Calculated properties

Within r2SCAN+rVV10, Rb2SiS4 in C2/m, no. 12 is found to have a formation energy of -1.14 eV/atom.
Within r2SCAN+rVV10, AuSbTe in C2/c, no. 15 (at 300 K) is found to have a lattice thermal conductivity (a) of 2.8 W/(m K), a lattice thermal conductivity (b) of 1.3 W/(m K) and a lattice thermal conductivity (c) of 2.9 W/(m K).